Rh2CuGa (space group Fm-3m) was studied in PET-MAD-S 1.6 (machine-learned potential), where its unit cell volume (16 atoms) equals 209.7 Å³. Within GGA-PBEsol, Ru3ZnGe2 (space group P4/mmm) is found to have a unit cell volume of 80.28 Å³, a number of atoms in the cell of 6 and a volume per atom of 13.38 Å³. Within r²SCAN+rVV10, Ba2HfSe2S2 (space group I4/mmm, No. 139) is found to have a volume of the unit cell of 398.9 Å³ and a number of atoms in the cell of 14. Ta2PtTi3 (space group R-3m, No. 166) was studied in HISS, where its cell volume V (hexagonal axes) equals 302.3 Å³ and its number of atoms in the cell equals 18. NbCd4 (space group I4/mmm) was studied in r²SCAN, where its volume of the unit cell equals 200.1 Å³ and its number of atoms in the cell equals 10. Within r²SCAN, ZrWSi (space group Pnma, No. 62) is found to have a cell volume V (Z = 4) of 202.1 Å³ and a volume per atom of 16.84 Å³. ScVO4 (space group P2/c, No. 13) was studied in LDA, where its volume of the conventional unit cell equals 116.1 Å³ and its number of formula units Z equals 2. ZnAl2SiN4 (space group Pmn21) was studied in r²SCAN, where its volume of the unit cell equals 165.6 Å³ and its number of atoms in the cell equals 16. Within r²SCAN, K2Zn(TeO3)2 (space group R-3m, No. 166) is found to have a volume of the conventional unit cell (hexagonal axes, 33 atoms) of 549.1 Å³. WIr7 (space group Fm-3m, No. 225) was studied in LDA, where its unit cell volume equals 444.4 Å³ and its number of atoms in the cell equals 32. Ga3AlB2N6 (space group Cm) was studied in GGA-PBEsol, where its unit-cell volume equals 223.4 Å³, its number of formula units Z equals 2 and its volume per atom equals 9.310 Å³. Within rev-vdW-DF2, InTe (space group R3m, No. 160) is found to have a cell volume (hexagonal axes, Z = 6) of 432.9 Å³.